DFT results

compound  symmetry  functional  max. longitudinal piezo coefficient e [C/m2]  largest longitudinal piezoelectric charge coefficient [pC/N]  maximum shear piezoelectric coefficient d [pC/N]  magnitude of the hydrostatic piezoelectric coefficient dh [pC/N]  maximum longitudinal piezoelectric voltage coefficient g33* [mV m/N]  max. thickness-mode k² [%]
Th3Sb4  I-43d  r2SCAN+rVV10 and r2SCAN  0.34  3.9  6.8  0.0  12.3  0.3